DFT results

| formula | symmetry | theory | remark | bulk over shear modulus | longitudinal sound speed [km/s] | transverse sound speed [km/s] | mean sound speed [km/s] | Debye temperature [K] | minimum lattice thermal conductivity [W/(m K)] |
|---|---|---|---|---|---|---|---|---|---|
| Ag8Al | I4/mmm, #139 | r2SCAN meta-GGA | metallic, and in good metals electrons carry most of the heat | 3.53 | 3.90 | 1.77 | 1.99 | 231 | 0.62 |
| La4MgGa | Pm | r2SCAN meta-GGA | metallic, and in good metals electrons carry most of the heat | 2.12 | 3.11 | 1.67 | 1.86 | 178 | 0.37 |
| La2MgIn5 | I4/mmm | r2SCAN meta-GGA | metallic, and in good metals electrons carry most of the heat | 1.47 | 3.88 | 2.31 | 2.56 | 255 | 0.53 |
| TlBiO2 | C2/c, #15 | r2SCAN+rVV10 | - | 1.83 | 2.26 | 1.27 | 1.42 | 154 | 0.36 |